First-principles data

monoclinic Sc<sub>3</sub>GaN<sub>4</sub> [C2/m] by DFT (PBEsol) => maximum phonon frequency at Γ (simulation cell) 641.8 1/cm
triclinic SnAlNaTe<sub>3</sub>Se [P1] by r2SCAN meta-GGA => maximum phonon frequency at Γ (simulation cell) 354.8 1/cm, E<sub>mix</sub> (ref. NaAlSnSe<sub>4</sub> and NaAlSnTe<sub>4</sub>, both I-4) 2.535 meV atom⁻¹